Calculated properties

1. CuAsSe4 [C2/m, #12]: DFT (PBEsol) shortest Cu nearest-neighbor distance 2.495 Å